DFT results

We ran r²SCAN with HSE06's shift on a-Zn₂₀.₉Al₁₁.₃In₈.₃Sn₃.₁O₅₆.₄ (remark: a learned potential made the glass) and found that its refractive index at 633 nm is 1.942.
When BaAg₅(0001) with a Sb₂Te(0001) overlayer is calculated with r²SCAN+rVV10, the work of separation is 1.00 J/m², the shortest distance across is 2.74 Å and the contact potential is 0.41 eV.